[r²SCAN] Er3Cu3Sb4 (I-43d) (remark: 4f levels left out): calculated minimum direct band gap = 0.52 eV, calculated band gap including spin-orbit coupling = 0.36 eV, calculated SOC-corrected minimum direct gap = 0.43 eV
[r2SCAN+U] tetragonal K5UBr8 (I-4, tetragonal): distance to the convex hull = 29 meV/atom, volumetric mass density = 3.91 g/cm³
[r²SCAN] orthorhombic Ca2Rh2Al (Immm, orthorhombic): a-axis resistivity at 300 K = 8.3 μΩ-cm, ρ (I ∥ b) at 300 K = 14 μΩ-cm, resistivity ρ_c at T = 300 K = 22 μΩ-cm
[r²SCAN] tetragonal Mg5Rh3 (I4/mmm, tetragonal): enthalpy of formation = -0.4 eV/atom
[r²SCAN] monoclinic BaAu2Ga5 (C2/m, monoclinic): enthalpy of formation = -0.4 eV/atom
[rSCAN] cubic TiCrIrZn (F-43m, cubic), -3% uniaxial strain along [001]: calculated VBM–CBM gap = 0.0 eV
[MACE-MPA-0 (machine-learned potential)] monoclinic Co4Ni3Pd (P2/m, monoclinic): isotropic shear modulus μ (Hill approximation) = 106.4 GPa, polycrystalline Young's modulus (Hill) = 272.5 GPa, Poisson's ratio ν_H in the Hill approximation = 0.281, aggregate compressional wave velocity V_P = 6.138 km s⁻¹, transverse sound velocity v_t of the polycrystalline aggregate = 3.390 km s⁻¹, Θ_D (elastic) = 496.5 K
[LDA] rhombohedral CdGa4P4S (R3m, rhombohedral) (remark: doubtful: it includes the strain energy of another functional's geometry): enthalpy of formation = -0.5 eV/atom
[HSE06 + spin-orbit coupling] junction between In0.9375Al0.0625As0.9375Sb0.0625 and In0.6875Al0.1875Ga0.125As, coherently strained to (110)-oriented InP: band offset CBM(In0.6875Al0.1875Ga0.125As) − CBM(In0.9375Al0.0625As0.9375Sb0.0625) = 0.160 eV, band offset VBM(In0.9375Al0.0625As0.9375Sb0.0625) − VBM(In0.6875Al0.1875Ga0.125As) = 0.266 eV, calculated band gap E_g of In0.9375Al0.0625As0.9375Sb0.0625 = 0.389 eV, calculated band gap E_g of In0.6875Al0.1875Ga0.125As = 0.816 eV
[r²SCAN] monoclinic Na2YTiS4 (P2/m, monoclinic): distance to the convex hull = 46 meV/atom, cohesive energy per atom = 4.67 eV/atom, volumetric mass density = 3.11 g/cm³
[r²SCAN] monoclinic Rb2NaAl3F12 (P2_1/m, monoclinic), at 300 K: a-axis lattice thermal conductivity = 1.1 W/mK, lattice thermal conductivity along the b axis = 1.9 W/mK, LTC along the c-axis = 1.5 W/mK
[r²SCAN] tetragonal Fe3Pd4Cu (I4/mmm, tetragonal): mean Fe Bader volume = 11.0 Å3, mean Pd Bader volume = 16.2 Å3, mean Cu Bader volume = 11.3 Å3
[r2SCAN + spin-orbit coupling] hexagonal HoAuGe (P6_3mc, hexagonal) (remark: The undoped crystal's own electrons and holes change the coefficient by 10 μV/K or more up to 10²⁰ per cm³ at 300 K, up to 10²⁰ at 600 K and up to 10²⁰ at 900 K, and the second set's often at heavier doping and lower temperature too. Those values, of which some even have their sign reversed, hang on the overlap, and on giving electrons and holes the same relaxation time. r2SCAN can close a real gap. In the DFT code and without spin-orbit coupling, HSE06 gives these bands no gap): intrinsic S at 300 K = -34 μV K⁻¹, intrinsic S at 600 K = -30 μV K⁻¹, intrinsic S at 900 K = -21 μV K⁻¹
[r²SCAN] hexagonal MgAu4Al2 (P6_3/mmc, hexagonal): volume-normalized absorption cross section of a small nanosphere in water (400–700 nm) = 11 μm²/μm³, volume-normalized absorption cross section of a small nanosphere in water (700–1350 nm) = 2.9 μm²/μm³
[r2SCAN, for the best-conducting or the mean polarisation] rhombohedral K2C8Br (R-3m, rhombohedral): energy of the first plasmon for the polarisation of highest conductivity or averaged over polarisations = 2.16 eV
[r2SCAN with HSE06 band edges] orthorhombic Y3GaS6 (Cmc2_1, orthorhombic), substitutional Zr on the Y site, site 4a at 0 0.1 0, in the growth that favours it most: defect formation energy of the +1 charge state for E_F at the valence band edge = -1.50 eV, defect formation energy of the 0 charge state for E_F at the valence band edge = 0.94 eV, defect formation energy of the -1 charge state for E_F at the valence band edge = 3.57 eV